Calculated properties

- Tl₂HSBr in #99: r²SCAN+SOC energy of formation -0.53 eV/atom
- Sr₂BaS₃ in #164: RPA@r²SCAN energy of formation -2.53 eV/atom